DFT results

[DFT (r2SCAN)] Ca₂Pt₂InSn₃ (Cm, no. 8): interband part of Im ε(ω) at a photon energy of 3 eV = 12, interband part of Im ε(ω) at a photon energy of 5 eV = 6.4
[DFT (r2SCAN)] amorphous titanium-zirconium-nitrogen (42 at.% Ti, 22 at.% Zr and 36 at.% N) (remark: a learned potential made the glass; not converged): thermoelectric power (TEP) at 300 K = -1.1 μV K⁻¹
[PET-MAD-S 1.6+D3(BJ) (machine-learned potential)] InGa₅P₃Sb₃ (P3m1, no. 156), P = 3 GPa: average volume per atom = 24 Å³/atom
[r2SCAN+rVV10] RbPuGeS₄ (P1̄, no. 2): ΔE_hull = 0.0 meV/atom, cohesive energy (E_coh) = 4.36 eV per atom, theoretical density = 4.75 g cm⁻³, SOC-corrected formation energy = -1.359 eV per atom
[DFT (r2SCAN)] Ta₅NbC₆ (C2/m, no. 12): density of states at the Fermi level with spin-orbit coupling = 0.28 per eV per atom, cohesion energy calculated with SO coupling = 8.14 eV per atom
[DFT (LDA)] CoNi (P4/nmm, no. 129), superlattice period 4 + 4: calculated energy band gap = 0.0 eV
[r2SCANh] LaNiO2 (P4/mmm): effective isotropic shear modulus μ = 77.0 GPa, isotropic Young's modulus = 199 GPa, orientation-averaged Poisson's ratio = 0.294, elastic stiffness c11 = 333 GPa, elastic stiffness c12 = 143 GPa, elastic stiffness c13 = 65.6 GPa
[DFT (r2SCAN)] LaAuZn₃ (Cmcm, no. 63): C44 = 35.1 GPa, C55 = 18.9 GPa, C66 = 17.1 GPa